At the r²SCAN+rVV10 level, Cu2WSe4 (I-42m) shows a shear modulus G of 19.5 GPa, a Young's modulus E of 47.9 GPa, a Poisson ratio of 0.23, a calculated density of 6.33 g/cc, a bulk modulus (K) of 25.0 GPa and a universal anisotropy of 1.8.
At the DFT (r2SCAN) level, Ti4VSiSb2 (I4/mcm) shows a shear modulus G of 74.1 GPa, a Young's modulus E of 186 GPa, a Poisson ratio of 0.26, a calculated density of 6.31 g/cc, a bulk modulus (K) of 128 GPa and a universal anisotropy of 0.18.
According to DFT (PBEsol), BaTi2O5 (C2) has a shear modulus G of 68 GPa and a Young's modulus E of 174 GPa.
According to DFT (r2SCAN), Y2ZrZn6 (P6/mmm) has a shear modulus G of 55.7 GPa, a Young's modulus E of 137 GPa, a Poisson ratio of 0.23, a calculated density of 6.48 g/cc, a bulk modulus (K) of 83.7 GPa and a universal anisotropy of 0.35.
According to r²SCAN+U, NaGdCoWO6 (P2_1) has a shear modulus G of 64.0 GPa, a Young's modulus E of 167 GPa, a Poisson ratio of 0.31, a calculated density of 7.39 g/cc, a bulk modulus (K) of 143 GPa and a universal anisotropy of 0.04.
According to r²SCAN+rVV10, Ba4SbAsO (I4mm) has a shear modulus G of 20.5 GPa, a Young's modulus E of 52.3 GPa, a Poisson ratio of 0.28, a calculated density of 5.24 g/cc, a bulk modulus (K) of 39.0 GPa and a universal anisotropy of 0.08.
According to DFT (r2SCAN), Cs2SiS3 (C2/m) has a shear modulus G of 7 GPa and a Young's modulus E of 19 GPa.
According to r²SCAN+U, Sr2V3O9 (Cc) has a shear modulus G of 40 GPa and a Young's modulus E of 104 GPa.
According to DFT (r2SCAN), TiAs (titanium arsenide) (Fm-3m) has a shear modulus G of 73 GPa and a Young's modulus E of 181 GPa.
At the r²SCAN+rVV10 level, La6Ir2Se3S (C2/m) shows a shear modulus G of 31.9 GPa, a Young's modulus E of 83.5 GPa, a Poisson ratio of 0.31, a calculated density of 7.46 g/cc, a bulk modulus (K) of 71.7 GPa and a universal anisotropy of 0.28.
According to DFT (r2SCAN), Ca2NiGa3 (P6_3/mmc) has a shear modulus G of 45.8 GPa, a Young's modulus E of 112 GPa, a Poisson ratio of 0.22, a calculated density of 5.17 g/cc, a bulk modulus (K) of 66.7 GPa and a universal anisotropy of 0.08.
According to DFT (r2SCAN), NbAuGa2 (P4/mmm) has a shear modulus G of 55.6 GPa, a Young's modulus E of 149 GPa, a Poisson ratio of 0.34, a calculated density of 11 g/cc, a bulk modulus (K) of 152 GPa and a universal anisotropy of 0.47.
At the DFT (r2SCAN) level, Ba3Rh(CN)3 (P6_3/m) shows a shear modulus G of 21.8 GPa, a Young's modulus E of 57.5 GPa, a Poisson ratio of 0.32, a calculated density of 4.55 g/cc, a bulk modulus (K) of 52.4 GPa and a universal anisotropy of 0.90.
According to DFT (r2SCAN), Y3Te4 (Cmmm) has a shear modulus G of 29 GPa and a Young's modulus E of 72 GPa.
At the DFT (r2SCAN) level, GdMoO5 (P2_1/c) shows a shear modulus G of 29.1 GPa, a Young's modulus E of 76.9 GPa, a Poisson ratio of 0.32, a calculated density of 5.32 g/cc, a bulk modulus (K) of 67.0 GPa and a universal anisotropy of 1.1.
According to DFT (r2SCAN), ScIr2 (P6_3/mmc) has a shear modulus G of 84.5 GPa, a Young's modulus E of 227 GPa, a Poisson ratio of 0.34, a calculated density of 14.4 g/cc, a bulk modulus (K) of 239 GPa and a universal anisotropy of 1.7.
According to DFT (r2SCAN), C15 SrRh2 has a shear modulus G of 41.1 GPa, a Young's modulus E of 110 GPa, a Poisson ratio of 0.34, a calculated density of 8.56 g/cc, a bulk modulus (K) of 118 GPa and a universal anisotropy of 0.03. When SrRh2 (Fd-3m) is measured, the density is 8.605 g/cm³ (Cu2Mg type (C15)).
At the DFT (r2SCAN) level, SrMgAgSi2 (I-4m2) shows a shear modulus G of 49.1 GPa, a Young's modulus E of 118 GPa, a Poisson ratio of 0.20, a calculated density of 4.35 g/cc, a bulk modulus (K) of 65.3 GPa and a universal anisotropy of 0.14.
At the DFT (r2SCAN) level, DyZnAsO (P4/nmm) shows a shear modulus G of 41 GPa and a Young's modulus E of 106 GPa.
At the DFT (r2SCAN) level, Dy3CuSiS7 (P6_3) shows a shear modulus G of 39.1 GPa, a Young's modulus E of 100 GPa, a Poisson ratio of 0.28, a calculated density of 5.57 g/cc, a bulk modulus (K) of 75.0 GPa and a universal anisotropy of 0.36. In experiments on it, the density is 5.591 g/cm³ (hexagonal, calculated from X-ray cell).
According to DFT (r2SCAN), Ho6MnBi2 (P-62m) has a shear modulus G of 34 GPa and a Young's modulus E of 85 GPa.
At the DFT (r2SCAN) level, Hf6PdAs2 (P-62m) shows a shear modulus G of 78.6 GPa, a Young's modulus E of 199 GPa, a Poisson ratio of 0.27, a calculated density of 12.6 g/cc, a bulk modulus (K) of 143 GPa and a universal anisotropy of 0.15.
According to DFT (r2SCAN), ZnAlCrS4 (P4_122) has a shear modulus G of 50 GPa and a Young's modulus E of 127 GPa.
At the r²SCAN+U level, ZnPt3O7 (Pmn2_1) shows a shear modulus G of 76 GPa and a Young's modulus E of 205 GPa.
At the r²SCAN+U level, Ba2MnTeO6 (Fm-3m) shows a shear modulus G of 69.6 GPa, a Young's modulus E of 177 GPa, a Poisson ratio of 0.27, a calculated density of 6.59 g/cc, a bulk modulus (K) of 128 GPa and a universal anisotropy of 0.25.
At the r²SCAN+rVV10 level, CaGeTe2 (R-3m) shows a shear modulus G of 31 GPa and a Young's modulus E of 77 GPa.
According to DFT (r2SCAN), Pd3Zn2Al (P-3m1) has a shear modulus G of 32.3 GPa, a Young's modulus E of 90.8 GPa, a Poisson ratio of 0.41, a calculated density of 9.42 g/cc, a bulk modulus (K) of 164 GPa and a universal anisotropy of 19.
According to DFT (r2SCAN), Mg9Cu2Al3Si7 (P-6) has a shear modulus G of 52.9 GPa, a Young's modulus E of 129 GPa, a Poisson ratio of 0.22, a calculated density of 2.78 g/cc, a bulk modulus (K) of 77.2 GPa and a universal anisotropy of 0.20.
According to DFT (r2SCAN), Ir4Al (I4/m) has a shear modulus G of 153 GPa, a Young's modulus E of 394 GPa, a Poisson ratio of 0.29, a calculated density of 18.8 g/cc, a bulk modulus (K) of 310 GPa and a universal anisotropy of 0.48.
At the DFT (r2SCAN) level, Hf3Pt4Bi2Sb2 (I-42m) shows a shear modulus G of 48.8 GPa, a Young's modulus E of 129 GPa, a Poisson ratio of 0.32, a calculated density of 12.6 g/cc, a bulk modulus (K) of 120 GPa and a universal anisotropy of 0.16.
At the r²SCAN+rVV10 level, Cs2InCl5 (P4/mmm) shows a shear modulus G of 8 GPa and a Young's modulus E of 20 GPa.
At the DFT (r2SCAN) level, ZrNb2C2 (R-3m) shows a shear modulus G of 133 GPa and a Young's modulus E of 333 GPa.